Calculated properties

According to MACE-MPA-0 (machine-learned potential), Nb2Sn (P63/mmc) has a unit cell volume (Z = 2) of 113.3 Å³. According to GGA-PBE, MnFeCo2 (I-4m2) (remark: not the ground state) has a unit cell volume of 85.01 Å³ and a number of formula units Z of 2. At the EAM (force field) level, CoNi5Cu10 (Cmmm) shows a unit cell volume of 367.6 Å³ and a number of atoms in the cell of 32. At the r²SCAN level, HgZnSeI2 (Cm) shows a unit cell volume of 335.7 Å³ and a number of formula units Z of 2. According to PET-MAD-S 1.6 (machine-learned potential), In3GaPAs3 (P1) has a unit cell volume of 210.4 Å³ and a number of formula units Z of 1. At the SevenNet-0 (machine-learned potential) level, RhAl3 (Pm-3n) shows a unit cell volume (Z = 2) of 119.2 Å³. According to GGA-PBEsol, La3RuIn (P63/mmc) has a unit cell volume (10 atoms) of 286.0 Å³. According to r²SCAN, CsHg2AlSe4 (P3121) has a unit cell volume of 768.5 Å³ and a number of formula units Z of 3. According to optB88-vdW, CoAl2Ni (Cm) has a unit cell volume (8 atoms) of 97.54 Å³. At the optB88-vdW level, VPd3 (Pm-3m) (remark: not the ground state) shows a unit cell volume of 58.94 Å³ and a number of atoms in the cell of 4. At the r²SCAN level, KCd13 (Fm-3c) shows a unit cell volume of 2653 Å³ and a number of atoms in the cell of 112. At the SevenNet-l3i5 (machine-learned potential) level, Y2Fe2AlSb (Amm2) shows a unit cell volume of 245.4 Å³ and a number of atoms in the cell of 12. According to GGA-PBEsol, AgInSeS (R3m) has a unit cell volume (hexagonal axes, Z = 3) of 244.8 Å³ and a volume per atom of 20.40 Å³. According to MACE-MPA-0 (machine-learned potential), La2Ag4CaCd (P4/mmm) has a unit cell volume (Z = 1) of 205.5 Å³. According to optB88-vdW, YAgIn5 (P4/mmm) has a unit cell volume of 176.3 Å³ and a number of atoms in the cell of 7. At the r2SCAN+D4 level, Ba4TeSe3 (R-3m) shows a unit cell volume (hexagonal axes) of 913.7 Å³ and a number of formula units Z of 3. At the MACE-MPA-0 (machine-learned potential) level, ZnSiN2 (zinc silicon nitride) (R-3m) shows a unit cell volume (hexagonal axes) of 106.9 Å³ and a number of formula units Z of 3. At the GGA-PBEsol level, Cu2Rh3Al5 (P4/mmm) shows a unit cell volume of 130.4 Å³, a number of atoms in the cell of 10 and a volume per atom of 13.04 Å³. At the r²SCAN level, Tl2AgTeO6 (R3) shows a unit cell volume (hexagonal axes, 30 atoms) of 436.5 Å³. According to MS-PBEl, CaPdGa2Si (C2) has a unit cell volume (10 atoms) of 183.8 Å³. At the r2SCAN+rVV10 level, Sr3CaO4 (R-3m) shows a unit cell volume (hexagonal axes) of 386.9 Å³ and a number of formula units Z of 3. According to GGA-PBE, ZnV2O6 (zinc metavanadate) (C2) (remark: doubtful: this method may have relaxed the cell to another structure than the given one) has a unit cell volume (Z = 2) of 257.4 Å³. At the r²SCAN level, Ba2CaReO6 (I4/m) shows a unit cell volume (Z = 2) of 293.0 Å³ and a volume per atom of 14.65 Å³. At the HSE03 level, In2Se (indium(I) selenide) (P-3m1) shows a unit cell volume of 84.57 Å³ and a number of formula units Z of 1. According to r2SCAN+rVV10, KHgSb (P-6m2) has a unit cell volume of 102.8 Å³, a number of atoms in the cell of 3 and a volume per atom of 34.26 Å³. At the r²SCAN level, Zr3Ti2MoN (Fd-3m) shows a unit cell volume (112 atoms) of 1906 Å³. At the r²SCAN level, In5Ga3P3Sb5 (Pm) shows a unit cell volume of 466.0 Å³ and a number of atoms in the cell of 16. According to PET-OMAD-S (machine-learned potential), TaWN2 (P-6m2) has a unit cell volume of 41.48 Å³, a number of formula units Z of 1 and a volume per atom of 10.37 Å³. At the r2SCAN+rVV10 level, ScSbTe3 (Pnma) shows a unit cell volume (20 atoms) of 651.6 Å³. According to HSE, CsRb3Co2O4 (Amm2) has a unit cell volume of 492.7 Å³, a number of atoms in the cell of 20 and a volume per atom of 24.63 Å³. According to MACE-MPA-0+D3(BJ) (machine-learned potential), Ba3NiO4 (R-3c) has a unit cell volume (hexagonal axes, Z = 6) of 902.5 Å³ and a volume per atom of 18.80 Å³. According to GGA-PBEsol, WRh2 (Immm) has a unit cell volume (Z = 2) of 84.88 Å³.